DFT results

tetragonal Mn2Pt9Pd (space group P4/mmm, tetragonal), neutral vacant Pt site (Va_Pt) (site 1 of 4), 48-atom cell, chemical potentials of the pure elements; PBEsol; E_form: 1.70 eV